DFT results

TbCoSi3 [I4mm] by DFT (r2SCAN) => superconducting energy gap in the absence of 4f moments 0.016 meV, London penetration length excluding 4f moments 56 nm, superconducting ξ with 4f magnetism excluded 5700 nm, Sommerfeld constant γ including the electron-phonon factor (1 + λ) 4.6 mJ/(K² mol of formula units), spin-summed density of states at the Fermi energy 0.29 per eV per atom, plasma frequency 4.1 eV